formula; symmetry; system; method; remark; result
beta-gallium oxide; -; Mg–H defect pair (Mg(Ga)–H(i)); DFT-HSE06; -; "net spin moment (charge +1) 1 μB; net spin moment (charge 0) 0 μB"
wurtzite gallium nitride; P6_3mc; Cd–Be defect pair (Cd(Ga)–Be(i)); DFT-HSE06; -; net spin moment (charge +1) 0 μB
HZO; Pc; Sr–Y defect pair (Sr(Hf)–Y(Hf)), an ordered alloy; DFT-HSE06; -; "net spin moment (charge 0) 1 μB; net spin moment (charge -1) 0 μB; net spin moment (charge -3) 0 μB"
zirconium silicate; I4_1/amd; P–H defect pair (P(Si)–H(i)); DFT-HSE06; -; "net spin moment (charge +2) 0 μB; net spin moment (charge 0) 0 μB; net spin moment (charge -2) 0 μB"
alpha-quartz SiO2; P3221; N on O's site next to N on O's site; DFT-HSE06; "the host may rearrange around N_O–N_O(0); N_O–N_O(0) may not be converged"; net spin moment (charge 0) 0 μB
IGZO; P2/m; Li–Li defect pair (Li(Zn)–Li(Zn)), an ordered alloy; DFT-HSE06; -; "net spin moment (charge -1) 1 μB; net spin moment (charge -2) 0 μB"
monoclinic HfO2; P21/c; Nb on Hf's site next to S on O's site; DFT-HSE06; "some electrons of Nb_Hf–S_O(-2) may be the host's own; a level of Nb_Hf–S_O may be missing"; net spin moment (charge -2) 1 μB
zinc-blende GaAs; F-43m; Cu on Ga's site next to a vacancy of As; DFT-HSE06; -; "net spin moment (charge +1) 0 μB; net spin moment (charge -1) 0 μB"